Task: estimate the r2SCAN result for Ag_Mg in Mg₃Y₃PtPd₂ in P31m, #157 (1 in 9).
Answer: a-axis length 7.367 Å, lattice constant c 4.108 Å, mean dopant–neighbour distance over the 12 closest atoms 3.100 Å and change in average atomic volume -0.565 %

Q: What does SevenNet-l3i5 (machine-learned potential) give for CoNiAgIr in Pmm2, #25 (+1% uniaxial strain along [010])?
A: The lowest optical phonon frequency at Γ (imaginary shown as negative) is 66.42 cm-1.

Q: What does G0W0+BSE give for cristobalite-type BAsO₄ (+2.4% biaxial strain in the (110) plane)?
A: The binding energy of the first direct exciton is 1.827 eV, the optical gap (lowest bright exciton) is 6.482 eV and the refractive index n at 589 nm with electron-hole interaction is 1.695.
When unstrained BAsO4 (tetragonal, I-4) is measured, the refractive index is 1.68 (at 589 nm).

Task: estimate the r2SCAN result for Co₇Si in Fm3̄m, #225.
Answer: formation energy -0.07 eV atom⁻¹

Q: What does HSE06 give for Nb_Ti in dolomite-type BaTi(BO₃)₂ (remark: further charges may be stable; The perfect crystal gains by a distortion that a defect or a carrier set off in another calculation, so it is probably unstable at 0 K, and these numbers are for the undistorted form)?
A: The donor level (0/+) above E_v is 3.47 eV and the donor level (0/+) below E_c is 0.77 eV.

Q: What does PBEsol give for Na₂MnGe₂Se₆ in I4/mcm, #140 (remark: in its own antiferromagnetic order)?
A: The magnetization M is 0.00 Bohr magnetons per atom.

Task: estimate the r2SCAN result for AgZrSnS₄ in Imma, #74.
Answer: K_0 66 GPa

Q: What does r2SCAN give for a PtBe₄Al(112̄0) slab in P6̄m2, #187?
A: The surface energy per unit area is 1.64 J/m^2.